compound & space group & case & method & remark & result \\
\hline
ordered Sn$_{1.5}$Si$_{0.5}$C & P3m1 & pressurized to 8 GPa & rVV10 & - & cell parameter a 3.216 Å; cell parameter along the c axis 11.84 Å; density 6.391 g/cm3; mean nearest-neighbor separation 2.116 Å; minimum distance from Si to its nearest neighbors 1.988 Å; maximum distance from Si to its first-shell neighbors 1.988 Å \\
CrMoN2 & P-3m1 & - & PBE & doubtful & cell parameter a 2.794 Å; cell parameter along the c axis 5.395 Å; density 8.010 g/cm3; mean nearest-neighbor separation 2.073 Å; mean nearest-neighbour (NN) distance of chromium for a coordination number of 6 2.041 Å \\